r2SCAN gives SnP2N4 (Cmm2) a hull distance of 0.0 meV per atom, an E_coh of 4.63 eV atom⁻¹, a theoretical density of 4.11 g cm⁻³ and an E_form (SOC) of -0.458 eV atom⁻¹.

r²SCAN+rVV10 predicts that NO5Pu (Imm2, no. 44) has a hull distance of 0.0 meV per atom, an E_coh of 4.93 eV atom⁻¹, a theoretical density of 5.72 g cm⁻³ and an E_form (SOC) of -1.689 eV atom⁻¹.